orthorhombic Cs3AuGe4 (space group Pmmn), temperature: 300 by hybrid DFT (HSE06) → c-axis lattice thermal conductivity at 300 K from the Boltzmann transport equation with HSE06 0.53 W/m-K